DFT results

r2SCAN+U predicts that cobaltarthurite (CoFe₂(AsO₄)₂(OH)₂·4H₂O) has an E_above_hull of 0.0 meV atom⁻¹ and a ρ_calc of 3.34 g/cc. r2SCAN+rVV10 predicts that P-3m1 ZrSe2(0001) on F-43m InSb(110) has a work of separation (WoS) of 0.230 J m-2, a minimum atom–atom distance between film and substrate of 3.28 angstrom and a dipole-induced potential shift at the interface of 0.623 eV. r2SCAN + spin-orbit coupling gives Hf₂Ni₂GaBi (I-42d) (remark: The undoped crystal's own electrons and holes change the coefficient by 10 μV/K or more up to 10¹⁹ per cm³ at 600 K and up to 10²⁰ at 900 K, and the second set's often at heavier doping and lower temperature too. Those values, of which some even have their sign reversed, hang on the gap, and on giving electrons and holes the same relaxation time. HSE06 gives these bands a gap of 0.42 eV) an intrinsic a-axis conductivity normalised by the relaxation time τ at 300 K of 0.00061 ×10¹⁸ per Ω m s, an intrinsic a-axis conductivity normalised by the relaxation time τ at 600 K of 0.14 ×10¹⁸ per Ω m s, an intrinsic a-axis conductivity normalised by the relaxation time τ at 900 K of 1.1 ×10¹⁸ per Ω m s, an intrinsic σ/τ along c at 300 K of 0.00034 ×10¹⁸ per Ω m s, an intrinsic σ/τ along c at 600 K of 0.10 ×10¹⁸ per Ω m s and an intrinsic σ/τ along c at 900 K of 0.90 ×10¹⁸ per Ω m s. r²SCAN gives HfPd₅ (Cmmm) a lattice parameter a of 3.998 angstrom, a unit-cell parameter b of 11.71 angstrom, a unit cell dimension c of 3.989 angstrom, a ρ_calc of 12.64 g/cc and an average nearest-neighbor distance ⟨dNN⟩ of 2.773 angstrom.